First-principles data

CaCuB in P-6m2 by DFT-r2SCAN => unit cell volume (3 atoms) 48.09 Å³, volume per atom 16.03 Å³
TiSi2O6 in P-31m by DFT-PBEsol => cell volume 77.63 Å³, number of atoms in the cell 9, volume per atom 8.626 Å³
Rb4Sb3Br3 in Cm by DFT-PBE => volume of the conventional unit cell (20 atoms) 863.5 Å³
ZnTiIr2 in Fm-3m by DFT (LDA) => unit cell volume (16 atoms) 216.5 Å³